First-principles data

When L12 ScAl3 (space group Pm-3m) (no spin) is calculated with DFT (r2SCAN), the calculated bandgap is 0.00 eV.

When LaYO3 (space group R-3) (R-3 order with 50% unlike pairs) is calculated with M06-2X (remark: doubtful: a label or description may not fit the structure that was computed), the calculated bandgap is 7.66 eV.

When Ag2YGaGeO6 (space group C2) (at 6 GPa) is calculated with GLLB-SC, the calculated bandgap is 2.94 eV.

We ran hybrid DFT (HSE06) on Y5AgSe8 (space group C2/m) and found that its calculated bandgap is 1.69 eV.

We ran TM on AuAgPd2In2 (space group P3m1) (+3% biaxial strain in the (0001) plane, other dimensions held) and found that its calculated bandgap is 0.00 eV.

When BaBi2S3O3 (space group Cm) is calculated with TASK, the calculated bandgap is 0.97 eV.

When ZrTi2Pd3Si3 (space group P3m1) is calculated with SCAN+rVV10, the calculated bandgap is 0.97 eV.

When Au (space group Fm-3m) (+3% biaxial strain in the (111) plane, other dimensions held) is calculated with DFT (PBEsol), the calculated bandgap is 0.00 eV. As measured, unstrained Au (Fm-3m) has a band gap of 0 eV (a metal, no gap).